Simulation summary

## Zr2PtS2Se4 in P3m1, no. 156
rev-vdW-DF2 results
volume of the conventional unit cell (Z = 1): 205.2 Å³
volume per atom: 22.80 Å³

## Y3GaSi3 in Imm2, no. 44
DFT-r2SCAN results
unit cell volume: 293.9 Å³
number of atoms in the cell: 14

## Nb3V3Ir2 in Pmm2, no. 25
DFT-r2SCAN results
unit cell volume: 122.9 Å³
number of atoms in the cell: 8

## CaAg3O4 in Pm-3n, no. 223
DFT-r2SCAN results
cell volume V: 213.9 Å³
number of atoms in the cell: 16

## MnNiPI in P3m1, no. 156
PET-OMat-S (machine-learned potential) results
cell volume (4 atoms): 74.49 Å³

## Nd2Zn15Ge2 in R-3m, no. 166
DFT-r2SCAN results
cell volume V (hexagonal axes, Z = 3): 930.8 Å³

## SnGe2SiO8 in Cmm2
DFT-PBEsol results
volume of the unit cell (24 atoms): 232.1 Å³
volume per atom: 9.669 Å³

## CaP2 in P2_1/m, no. 11
DFT-HSE06 results
remark: doubtful: it relaxed to a cell whose proportions differ from the given one's by over 8%
unit cell volume: 121.9 Å³
number of atoms in the cell: 6

## Co3Ag2Sn in C2/m, no. 12
DFT-PBEsol results
unit cell volume (Z = 2): 172.6 Å³

## TiV3In2Ge2 in P3m1
DFT-r2SCAN results
volume of the unit cell (Z = 1): 141.9 Å³

## TaCo2In in Fm-3m, no. 225
DFT (LDA) results
remark: doubtful
volume of the conventional unit cell (16 atoms): 218.0 Å³
volume per atom: 13.62 Å³

## Ba3In2TeO9 in P-3m1
DFT-r2SCAN results
unit cell volume (Z = 1): 217.8 Å³

## AgCd2InSe4 in Cm
r2SCAN+D3(BJ)-ATM results
volume of the unit cell: 449.5 Å³
number of formula units Z: 2

## CaLa2Ag3Au3 in P-62m, no. 189
DFT-HSE06 results
unit cell volume: 220.9 Å³
number of formula units Z: 1

## SrPt4Ge2 in P4_2/mnm, no. 136
DFT-r2SCAN results
cell volume (14 atoms): 248.5 Å³

## BaMg2Bi2 in R-3m, no. 166
HSE06+D3 results
conventional cell volume (hexagonal axes): 492.8 Å³
number of formula units Z: 3

## WMoS3Se in P2/m
HSE06+D3 results
unit cell volume: 221.1 Å³
number of formula units Z: 2

## FePdB2 in I-4m2, no. 119
DFT-PBEsol results
unit-cell volume: 142.9 Å³
number of atoms in the cell: 16

## hcp Mg in P63/mmc
vdW-DF-cx results
cell volume V (2 atoms): 45.76 Å³

## PbTiGeO5 in Fmmm, no. 69
DFT-r2SCAN results
cell volume: 964.5 Å³
number of formula units Z: 8

## LiMgPdSn in P-42m, no. 111
DFT-r2SCAN results
unit cell volume: 272.1 Å³
number of atoms in the cell: 16

## Ag8Ge in I4/mmm
DFT-r2SCAN results
unit cell volume (18 atoms): 311.5 Å³

## LaMg4Pt in Pmma, no. 51
DFT-r2SCAN results
cell volume (Z = 2): 283.7 Å³
volume per atom: 23.64 Å³

## LaAlSi2 in P-3m1, no. 164
DFT-r2SCAN results
conventional cell volume (8 atoms): 173.9 Å³

## Cd2Zn2SeTe3 in Fmm2, no. 42
DFT-HSE06 results
conventional cell volume: 972.9 Å³
number of formula units Z: 4

## KF7 in I-43m, no. 217
DFT-r2SCAN results
unit cell volume (64 atoms): 993.9 Å³
volume per atom: 15.53 Å³

## W3Ge2Si4 in C2/m, no. 12
PET-OMAD-S (machine-learned potential) results
unit cell volume: 250.0 Å³
number of atoms in the cell: 18

## CoNiSi in Pnma
DFT-r2SCAN results
unit cell volume (Z = 4): 127.7 Å³

## Ba2CuTeO6 in C2/m, no. 12
LAK results
unit-cell volume: 586.4 Å³
number of formula units Z: 4

## Cu2V3NbO8 in R-3m, no. 166
PBE+U results
cell volume (hexagonal axes, 42 atoms): 486.4 Å³

## YRu2CP in Cmcm
optPBE-vdW results
unit cell volume (20 atoms): 298.0 Å³
volume per atom: 14.90 Å³

## ScF3 in P-3m1
PET-OMat-S+D3(BJ) (machine-learned potential) results
cell volume (Z = 1): 48.84 Å³
volume per atom: 12.21 Å³